| Crystal | Symmetry | Method | Result |
|---|---|---|---|
| Nd3O8Se2Ti3 | P2_1/m | r2SCAN+U | total magnetic moment without the 4f contribution 0.00 μB per formula unit |
| Tb6Mn23 | Fm-3m | DFT-r2SCAN | total magnetic moment without the 4f contribution 34.90 μB per formula unit; magnetization μ₀M without 4f moments 0.78 T; degree of spin polarisation at the Fermi energy in per cent (4f moments omitted) 82 |